First-principles data

C$_{5}$H$_{5}$FBrN (space group P2$_{1}$/m); PET-MAD-S 1.6+D3(BJ) (machine-learned potential); unit cell volume: 317.0 Å³; number of formula units Z: 2
strontium calcium zinc nitride (SrCa$_{3}$Zn$_{2}$N$_{4}$) (space group Amm2); DFT-PBEsol; cell volume: 330.2 Å³; number of formula units Z: 2
intermetallic Mn$_{6}$IrPt (space group P$\bar{6}$m2); PET-OMat-S (machine-learned potential); volume of the unit cell: 93.89 Å³; number of formula units Z: 1
MgSiO$_{3}$ (space group C2/m); PET-MAD-S 1.6 (machine-learned potential); cell volume (20 atoms): 199.2 Å³; volume per atom: 9.959 Å³